{"formula": "FeSi-type RuSi", "sg": "P2_13", "case": "F_{i}", "xc": "the study of a defect (r²SCAN, against HSE06's band edges)", "ΔHf of the defect at EF = E_VBM + Eg/2 in its most favorable growth limit [eV]": 5.50, "interstitial formation energy at mid-gap (elemental reference) [eV]": 1.61}
{"formula": "vacancy-ordered double perovskite HfCs2Cl6", "case": "S_{Cl}", "xc": "the study of a defect (r²SCAN+rVV10, against HSE06's band edges)", "ΔHf of the defect at EF = E_VBM + Eg/2 in its most favorable growth limit [eV]": 1.35}
{"formula": "tausonite (TiSrO3)", "case": "Sb_{Ti}", "xc": "the study of a defect (r²SCAN, against HSE06's band edges)", "ΔHf of the defect at EF = E_VBM + Eg/2 in its most favorable growth limit [eV]": -0.96}
{"formula": "Al2SiTe", "sg": "I-42d", "case": "interstitial H", "xc": "the study of a defect (r²SCAN, against HSE06's band edges)", "ΔHf of the defect at EF = E_VBM + Eg/2 in its most favorable growth limit [eV]": 1.41}
{"formula": "SnSr2", "sg": "Pnma", "case": "Va_{Sn}", "xc": "the study of a defect (r²SCAN, against HSE06's band edges)", "ΔHf of the defect at EF = E_VBM + Eg/2 in its most favorable growth limit [eV]": 0.51}
{"formula": "Ga5Al4SbAs6P2", "sg": "Imm2", "case": "interstitial H", "xc": "the study of a defect (r²SCAN, against HSE06's band edges)", "ΔHf of the defect at EF = E_VBM + Eg/2 in its most favorable growth limit [eV]": 1.28}
{"formula": "GaAgTeS", "sg": "Cc", "case": "Fe_{Ga}", "xc": "the study of a defect (r²SCAN+rVV10, against HSE06's band edges)", "ΔHf of the defect at EF = E_VBM + Eg/2 in its most favorable growth limit [eV]": 0.49}
{"formula": "Y3Si6N11", "sg": "P4bm", "case": "H_{i}", "xc": "the study of a defect (r²SCAN, against HSE06's band edges)", "ΔHf of the defect at EF = E_VBM + Eg/2 in its most favorable growth limit [eV]": 1.22}
{"formula": "orthorhombic TiY2O5", "case": "Kr_{i}", "xc": "the study of a defect (r²SCAN, against HSE06's band edges)", "ΔHf of the defect at EF = E_VBM + Eg/2 in its most favorable growth limit [eV]": 3.79, "interstitial formation energy at mid-gap (elemental reference) [eV]": 3.79}
{"formula": "BeGeAsP", "sg": "Cc", "case": "Va_{Be}", "xc": "the study of a defect (r²SCAN, against HSE06's band edges)", "ΔHf of the defect at EF = E_VBM + Eg/2 in its most favorable growth limit [eV]": 2.07}
{"formula": "Cu2ZnSiTe2Se2", "sg": "C2", "case": "Co on Si's site", "xc": "the study of a defect (r²SCAN, against HSE06's band edges)", "ΔHf of the defect at EF = E_VBM + Eg/2 in its most favorable growth limit [eV]": 1.00}
{"formula": "Ca2Ge7O16", "sg": "P-4b2", "case": "Ge_{i}", "xc": "the study of a defect (r²SCAN, against HSE06's band edges)", "ΔHf of the defect at EF = E_VBM + Eg/2 in its most favorable growth limit [eV]": 0.47, "interstitial formation energy at mid-gap (elemental reference) [eV]": 0.47}
{"formula": "GaAlO3", "sg": "Pna21", "case": "interstitial F", "xc": "the study of a defect (r²SCAN, against HSE06's band edges)", "ΔHf of the defect at EF = E_VBM + Eg/2 in its most favorable growth limit [eV]": 4.42, "E_f(F_i) at EF = E_VBM + Eg/2 with μ_F at its elemental value [eV]": 1.47}
{"formula": "Mg2CaP2", "sg": "P-3m1", "case": "H_{i}", "xc": "the study of a defect (r²SCAN, against HSE06's band edges)", "ΔHf of the defect at EF = E_VBM + Eg/2 in its most favorable growth limit [eV]": 1.69}